* Zn PKA in GaN (ε = +2%): VASP (LDA) e-beam energy at the onset of atomic displacement 326 keV, FP formation energy 7.78 eV, return barrier 0.514 eV, volume change due to lattice relaxation around the pair 12.8 Å^3